Calculated properties

Task: estimate the PBEsol+DMFT result for the (001) face of iridium nickel silicide (IrNiSi) (P4/nmm) (film 11.9 angstroms in thickness).
Answer: largest paramagnetic-state d-shell local moment at long times 0.087 μ_B, maximum short-time (τ = 0) d-shell moment 0.994 μ_B and quasiparticle mass renormalisation 1.155

Q: What does PBEsol+DMFT give for Mn substituting for Al (site 2 of 3) in Ga4Al3N7 (Cm) (11.1% Mn)?
A: The largest paramagnetic-state d-shell local moment at long times is 3.823 μ_B and the maximum short-time (τ = 0) d-shell moment is 3.931 μ_B.

Task: estimate the PBEsol+DMFT result for CoNi₃SiGe (P6̄m2).
Answer: largest paramagnetic-state d-shell local moment at long times 0.190 μ_B, maximum short-time (τ = 0) d-shell moment 1.359 μ_B and quasiparticle mass renormalisation 1.384

Q: What does PBEsol+DMFT give for Co₄Hf₃V intermetallic (Im3̄m)?
A: The largest paramagnetic-state d-shell local moment at long times is 1.667 μ_B, the maximum short-time (τ = 0) d-shell moment is 2.415 μ_B and the quasiparticle mass renormalisation is 2.396.

Q: What does PBEsol+DMFT give for MgYRh2Sn2 (P-3m1)?
A: The largest paramagnetic-state d-shell local moment at long times is 0.032 μ_B, the maximum short-time (τ = 0) d-shell moment is 1.103 μ_B and the quasiparticle mass renormalisation is 1.060.

Q: What does PBEsol+DMFT give for calcium titanium oxide (CaTi₂O₄) (Cmcm) (sheared by +1.5% between the [100] and [001] axes)?
A: The largest paramagnetic-state d-shell local moment at long times is 0.223 μ_B, the maximum short-time (τ = 0) d-shell moment is 1.335 μ_B and the quasiparticle mass renormalisation is 1.442.

Task: estimate the PBEsol+DMFT result for a neutral missing O atom (Va_O) (4-fold site) in CsVS₂O₈ (P3̄) (36-atom host supercell).
Answer: largest paramagnetic-state d-shell local moment at long times 1.967 μ_B and maximum short-time (τ = 0) d-shell moment 2.149 μ_B

Task: estimate the PBEsol+DMFT result for Mn₂CoAl intermetallic (F4̄3m) (+0.75% (110) biaxial strain).
Answer: largest paramagnetic-state d-shell local moment at long times 3.198 μ_B and maximum short-time (τ = 0) d-shell moment 3.444 μ_B

Task: estimate the PBEsol+DMFT result for cesium potassium cobalt hydride (Cs₂KCoH₆) (Fm3̄m).
Answer: largest paramagnetic-state d-shell local moment at long times 0.000 μ_B and maximum short-time (τ = 0) d-shell moment 1.188 μ_B

Q: What does PBEsol+DMFT give for Fe₂Pt₂Ni₃ intermetallic (I4/mmm)?
A: The largest paramagnetic-state d-shell local moment at long times is 2.143 μ_B and the maximum short-time (τ = 0) d-shell moment is 2.584 μ_B.

Q: What does PBEsol+DMFT give for LaCoN3 (C2/m)?
A: The largest paramagnetic-state d-shell local moment at long times is 0.132 μ_B and the maximum short-time (τ = 0) d-shell moment is 1.373 μ_B.

Q: What does PBEsol+DMFT give for TaFeNi₂ intermetallic (I4/mmm)?
A: The largest paramagnetic-state d-shell local moment at long times is 1.224 μ_B, the maximum short-time (τ = 0) d-shell moment is 2.034 μ_B and the quasiparticle mass renormalisation is 2.366.

Task: estimate the PBEsol+DMFT result for TaMoRu3Ir3 (P-6m2).
Answer: largest paramagnetic-state d-shell local moment at long times 0.083 μ_B, maximum short-time (τ = 0) d-shell moment 1.767 μ_B and quasiparticle mass renormalisation 1.099

Q: What does PBEsol+DMFT give for a neutral missing P atom (VP) in tantalum nickel phosphide (TaNi₄P₂) (P4₂/mnm) (28-atom host supercell)?
A: The largest paramagnetic-state d-shell local moment at long times is 0.118 μ_B and the maximum short-time (τ = 0) d-shell moment is 1.024 μ_B.

Q: What does PBEsol+DMFT give for HRhS₂ (Pmn2₁)?
A: The largest paramagnetic-state d-shell local moment at long times is 0.000 μ_B and the maximum short-time (τ = 0) d-shell moment is 1.171 μ_B.

Q: What does PBEsol+DMFT give for Fe2Si (P-3m1) (+1.6% uniaxial strain along [0001], other dimensions held)?
A: The largest paramagnetic-state d-shell local moment at long times is 2.316 μ_B and the maximum short-time (τ = 0) d-shell moment is 2.585 μ_B.